Q: What does revTPSS give for NiBa2O2F2 (space group I4/mmm)?
A: The density of states within about 0.2 eV of the Fermi level is 0.300 states/eV per atom, the spin polarisation near the Fermi level is -67.09 % and the largest spin moment on one atom is 0.963 μB.

Q: What does r2SCAN+SOC give for the (1 1 0) Au5ScY4 surface (space group P4/mmm) (9.9 Å film) (remark: doubtful)?
A: The density of states within about 0.2 eV of the Fermi level is 0.816 states/eV per atom.

Task: estimate the r2SCAN+SOC result for tetragonal Pt2Si (+2% uniaxial strain along [001], other dimensions held).
Answer: density of states within about 0.2 eV of the Fermi level 0.244 states/eV per atom, mean Fermi velocity 10.38 10⁵ m/s, energy relative to the unstrained cell 5.479 meV/atom and uniaxial stress, positive in tension 5.516 GPa

Task: estimate the AM05 result for orthorhombic SnTi3 (-3% biaxial strain in the (001) plane).
Answer: density of states within about 0.2 eV of the Fermi level 0.925 states/eV per atom, energy relative to the unstrained cell 27.10 meV/atom and mean in-plane stress, positive in tension -8.493 GPa

Q: What does HSE06 give for Ca3Ag2 (space group Immm)?
A: The density of states within about 0.2 eV of the Fermi level is 0.579 states/eV per atom.

Q: What does r²SCAN give for a thin (100)-oriented layer of ZrMgSb (about 11 Å thick (on the ordered crystal's own axes), with Cd for the outermost Mg)?
A: The density of states within about 0.2 eV of the Fermi level is 0.392 states/eV per atom.

Q: What does PBEsol give for the (010) surface of Y2ScZr3N6 (space group C2/m) (14.7 Å film)?
A: The density of states within about 0.2 eV of the Fermi level is 0.376 states/eV per atom.

Task: estimate the PBEsol result for MnN2Se2 (space group P-3m1).
Answer: density of states within about 0.2 eV of the Fermi level 0.236 states/eV per atom, spin polarisation near the Fermi level -49.53 % and largest spin moment on one atom 2.965 μB